First-principles data

PBE+U predicts that Gd4Pd4Ge3 [#15] (remark: another spin order may be lower) has a M_tot per f.u. of 29.4 μB.
DFT (r2SCAN) gives MoHf2C3 [#186] (remark: another spin order may be lower) a total spin moment of 1.06 μB/formula unit.
DFT (r2SCAN) predicts that Na2IrO4 [#55] (remark: the magnetic order is undecided) has a total spin moment of 1.00 μB/formula unit.
DFT (r2SCAN) gives LiNi2IrO6 [#146] a total magnetic moment of 0.00 μB per formula unit.